Simulation summary

| formula | space group | theory | formation energy [eV per atom] |
|---|---|---|---|
| triclinic O10SrV4 | P-1 | r²SCAN | -2.76 |
| MoCu3RuNi3 | Pmm2 | GGA-PBEsol | 0.19 |
| hexagonal P2Sc3Se | P6_3/mmc | r²SCAN | -1.82 |
| triclinic In2NbO3 | P-1 | r²SCAN | -1.93 |
| tetragonal InMg5Sn4 | P4/mmm | r²SCAN | -0.05 |
| LiZrPdAl | F-43m | r²SCAN | -0.69 |
| tetragonal Au2Hf | I4/mmm | PET-OMATPES (a learned potential that was trained on r2SCAN), at its own relaxed structure and not DFT's | -0.61 |
| cubic Ba2BiO6Ru | Fm-3m | r²SCAN | -2.04 |
| orthorhombic AlGd3O6 | Cmc2_1 | r²SCAN | -3.64 |
| trigonal KNO2Zr2 | P-3m1 | r²SCAN | -2.46 |
| WRh3As5 | P21/m | r2SCAN+rVV10 | -0.40 |
| orthorhombic AsInTeZn | Pmn2_1 | HSE | -0.47 |